Simulation summary

SrY2Si3O10 in P-1, neutral strontium monovacancy, μ_Sr at the Sr-rich limit
functional: DFT (r2SCAN)
E_f (unrelaxed): 11.89 eV
change in total magnetization: 2 Bohr magnetons

LuYO2(O2) in Cm
functional: DFT (r2SCAN)
calculated band gap: 4.37 eV

HfSi/AlGaAs2(110) metal-semiconductor junction
functional: DFT (r2SCAN)
interface energy: 1.22 J m⁻²

Mg5In6Al in Immm
functional: DFT (r2SCAN)
principal EFG component Vzz at the Al site: 0.53 ×10²¹ V/m²
η of the EFG at Al: 0.50
magnitude of the Al quadrupole coupling constant: 1.89 MHz
highest-frequency Al NQR line: 0.543 MHz

spinel ZnIn2O4 in Fd-3m, T = 300 K
functional: DFT (r2SCAN)
cutoff frequency for 50% of the phonon heat transport: 53 cm^-1
cutoff frequency for 90% of the phonon heat transport: 133 cm^-1

CoGa2IO8 in Cmmm
functional: DFT (r2SCAN)
ΔE_hull: 37 meV atom⁻¹
cohesive energy: 4.06 eV per atom
ρ_calc: 6.16 g/cc
ΔEf with SOC: -1.186 eV per atom

Na2SrUBr8 in P2/m
functional: r2SCAN+U
electron effective mass along an axis tilted 4 degrees from [101]: 6.6 m0
electron effective mass along an axis tilted 7 degrees from [10−1]: 34 m0
electron effective mass along [010]: 36 m0

pyrite-type RuO2
functional: LAK
near-Fermi-level density of states (DOS, window half-width ≈ 0.4 eV): 0.498 states/eV per atom

Hf2Ni in I4/mcm
functional: DFT (r2SCAN)
mean on-site force constant Φii of Hf: 119 N/m
mean on-site force constant Φii of Ni: 108 N/m

K3Mn2O8 in R-3m
functional: r2SCAN+U
reflectance dip wavelength: 460 nm
reflectance at the local minimum of the reflection spectrum: 15 %

L10 PdCd
functional: r2SCAN+rVV10, from the Fermi surface
directionally averaged Drude plasma energy: 7.22 eV

La3Cu in Imm2
functional: PET-OMat-S (machine-learned potential)
Debye temperature ΘD from the average sound velocity: 129.0 K

MgBeC4 in Cmmm
functional: r2SCAN+rVV10
ρ_calc: 2.010 g/cc
⟨dNN⟩: 1.488 Å
mean bond length at the Mg site for 2-fold coordination: 2.200 Å
mean bond length at the Be site for 2-fold coordination: 1.740 Å

SrY2Si6 in P6/mmm
functional: DFT (r2SCAN)
interband contribution to ε2 at 0.5 eV: 80
interband contribution to ε2 at 0.75 eV: 56
interband contribution to ε2 at 1 eV: 48
interband contribution to ε2 at 1.25 eV: 41
interband contribution to ε2 at 1.5 eV: 32
interband contribution to ε2 at 2 eV: 15

Y2Ni2Ga7Ge in I4mm
functional: DFT (r2SCAN)
ρ_calc: 6.85 g/cc
energy above the convex hull of competing phases: 16 meV atom⁻¹
cohesive energy: 3.99 eV per atom
electronic DOS g(EF): 0.31 per eV per atom

P4_2/nmc ZrO2(001)/P4_12_12 SiO2(001) stack
functional: r2SCAN+rVV10 with HSE06 band edges
VBM of ZrO2 relative to SiO2: 0.664 eV
CBM of ZrO2 relative to SiO2: -1.20 eV